Simulation summary

Task: estimate the PBE+D3(BJ) result for AlB5N6 (P-6m2).
Answer: conventional cell volume 122.3 Å³, number of formula units Z 1 and volume per atom 10.19 Å³

Task: estimate the vdW-DF-cx result for Cs$_{2}$RbScF$_{6}$ (Fm$\bar{3}$m).
Answer: cell volume 803.0 Å³ and number of formula units Z 4

Task: estimate the r2SCAN result for AlB2-type magnesium diboride.
Answer: unit cell volume 28.62 Å³ and number of atoms in the cell 3

Task: estimate the PBE result for Cr2VC2 (Cmcm).
Answer: unit cell volume (Z = 4) 185.0 Å³

Task: estimate the HSE06 result for SrPbMgO$_{2}$ICl (Cm).
Answer: unit cell volume 332.7 Å³, number of formula units Z 2 and volume per atom 23.76 Å³

Task: estimate the rVV10 result for TiReS3Se (P3m1).
Answer: conventional cell volume 117.0 Å³, number of formula units Z 1 and volume per atom 19.50 Å³

Task: estimate the r2SCAN result for MgGa$_{2}$ (R32).
Answer: volume of the unit cell (hexagonal axes, Z = 6) 332.9 Å³

Task: estimate the r2SCAN result for BaPd$_{2}$As$_{2}$ (I4/mmm).
Answer: conventional cell volume (Z = 4) 424.6 Å³

Q: What does r2SCAN give for rock-salt NbC (Fm-3m)?
A: The conventional cell volume is 90.08 Å³ and the number of atoms in the cell is 8.

Task: estimate the r2SCAN result for Na3Sc2AlSe6 (C2/m).
Answer: volume of the unit cell 537.4 Å³ and number of atoms in the cell 24

Task: estimate the OFR2 result for NaLiO$_{2}$ (P$\bar{6}$m2).
Answer: volume of the unit cell 43.19 Å³ and number of formula units Z 1

Q: What does r2SCAN+D3(BJ) give for TaMoSe$_{4}$ (C2/m)?
A: The unit cell volume is 510.9 Å³, the number of atoms in the cell is 24 and the volume per atom is 21.29 Å³.

Task: estimate the PBEsol result for fergusonite lanthanum niobate.
Answer: unit cell volume (24 atoms) 325.1 Å³ and volume per atom 13.55 Å³

Task: estimate the r2SCAN result for BaPdP$_{2}$O$_{7}$ (Pnma).
Answer: unit cell volume (Z = 4) 642.4 Å³ and volume per atom 14.60 Å³

Task: estimate the HSE06 result for RbScS$_{2}$ (R$\bar{3}$m).
Answer: unit-cell volume (hexagonal axes, 12 atoms) 291.8 Å³

Task: estimate the r2SCAN+rVV10 result for BiPd$_{3}$O$_{6}$ (Cmmm).
Answer: conventional cell volume 245.4 Å³ and number of atoms in the cell 20